CoPt3Al6 (No. 156) by DFT-PBEsol -> unit-cell volume 152.4 Å³, number of formula units Z 1
Ba7In2SbN2 (No. 65) by r2SCAN+rVV10 -> unit-cell volume (Z = 2) 801.4 Å³, volume per atom 33.39 Å³
Li7BeB3N6 (C2) by r2SCAN+rVV10 -> unit-cell volume (Z = 2) 314.2 Å³, volume per atom 9.240 Å³
RhPd2As6 (No. 14) by DFT-r2SCAN -> unit-cell volume (36 atoms) 649.1 Å³
Al4As3Sb (R3m) by GFN1-xTB (tight binding) -> unit-cell volume (hexagonal axes) 541.6 Å³, number of formula units Z 3, volume per atom 22.57 Å³
PrPd3Be2 (No. 191) by DFT-r2SCAN -> unit-cell volume (Z = 1) 92.70 Å³
MgTa2C (P63/mmc) by DFT-r2SCAN -> unit-cell volume 125.1 Å³, number of formula units Z 2, volume per atom 15.64 Å³
ScInN2 (R-3m) by PET-OMat-S (machine-learned potential) -> unit-cell volume (hexagonal axes) 294.5 Å³, number of atoms in the cell 24
La3Tl5 (No. 63) by r2SCAN+rVV10 -> unit-cell volume (Z = 4) 945.9 Å³
PdGa6 (No. 123) by SOGGA -> unit-cell volume (7 atoms) 121.1 Å³
CoPdF4 (No. 65) by SevenNet-0 (machine-learned potential) -> unit-cell volume 158.4 Å³, number of atoms in the cell 12
MgZn3S4 (No. 215) by DFT-PBEsol -> unit-cell volume 160.2 Å³, number of formula units Z 1
MoTi3S6Se2 (C2/m) by DFT-PBEsol -> unit-cell volume 445.9 Å³, number of formula units Z 2
TiSi3C4 (No. 25) by r2SCAN+D3(BJ)-ATM -> unit-cell volume (Z = 1) 87.47 Å³
CdSn4Se5 (I4/m) by DFT-PBEsol -> unit-cell volume (Z = 2) 512.4 Å³, volume per atom 25.62 Å³
PdBr2 (No. 205) by DFT (LDA) -> unit-cell volume 253.1 Å³, number of formula units Z 4